Simulation summary

tetragonal Au2ScY (P4/mmm, tetragonal)
functional: r2SCAN meta-GGA
field gradient Vzz (Y): -3.16 ×10²¹ V/m²
field gradient's asymmetry (Y): 0.00
field gradient Vzz (Sc): 0.96 ×10²¹ V/m²
field gradient's asymmetry (Sc): 0.00
quadrupole coupling size (Sc): 5.13 MHz
highest NQR line (Sc): 1.10 MHz

cubic W4ZrSc (F-43m, cubic)
functional: r2SCAN meta-GGA
field gradient Vzz (Sc): 0.00 ×10²¹ V/m²
field gradient Vzz (Zr): 0.00 ×10²¹ V/m²
field gradient Vzz (W): -14.1 ×10²¹ V/m²
field gradient's asymmetry (W): 0.00

monoclinic AgY2LiTe4 (P2/m, monoclinic)
functional: r2SCAN+rVV10
field gradient Vzz (Li): 0.008 ×10²¹ V/m²
field gradient's asymmetry (Li): 0.22
quadrupole coupling size (Li): 0.0082 MHz
highest NQR line (Li): 0.0041 MHz
field gradient Vzz (Ag): 0.42 ×10²¹ V/m²
field gradient's asymmetry (Ag): 0.09

orthorhombic Cs5SbSe4Cl2 (Amm2, orthorhombic)
functional: r2SCAN+rVV10
field gradient Vzz (Sb): 3.11 ×10²¹ V/m²
field gradient's asymmetry (Sb): 0.62
quadrupole coupling size (Sb): 40.8 MHz
highest NQR line (Sb): 11.5 MHz
field gradient Vzz (Cl): -1.09 ×10²¹ V/m²
field gradient's asymmetry (Cl): 0.55

orthorhombic CuY (Cmcm, orthorhombic)
functional: r2SCAN meta-GGA
field gradient Vzz (Y): 3.24 ×10²¹ V/m²
field gradient's asymmetry (Y): 0.41
field gradient Vzz (Cu): -5.17 ×10²¹ V/m²
field gradient's asymmetry (Cu): 0.18
quadrupole coupling size (Cu): 27.5 MHz
highest NQR line (Cu): 13.8 MHz

orthorhombic Sc2Ba2O5 (Pbam, orthorhombic)
functional: r2SCAN meta-GGA
field gradient Vzz (Ba): -6.53 ×10²¹ V/m²
field gradient's asymmetry (Ba): 0.74
quadrupole coupling size (Ba): 37.2 MHz
highest NQR line (Ba): 20.2 MHz
field gradient Vzz (Sc): 4.76 ×10²¹ V/m²
field gradient's asymmetry (Sc): 0.10

tetragonal Sn4CuRh3Ca2 (P-4m2, tetragonal)
functional: r2SCAN meta-GGA
field gradient Vzz (Ca): 0.99 ×10²¹ V/m²
field gradient's asymmetry (Ca): 0.48
quadrupole coupling size (Ca): 0.978 MHz
highest NQR line (Ca): 0.205 MHz
field gradient Vzz (Cu): 2.45 ×10²¹ V/m²
field gradient's asymmetry (Cu): 0.00

tetragonal Ta2La2O5Se2 (I4/mmm, tetragonal)
functional: r2SCAN meta-GGA
field gradient Vzz (La): 7.59 ×10²¹ V/m²
field gradient's asymmetry (La): 0.00
quadrupole coupling size (La): 37.8 MHz
highest NQR line (La): 8.10 MHz
field gradient Vzz (Ta): 9.42 ×10²¹ V/m²
field gradient's asymmetry (Ta): 0.00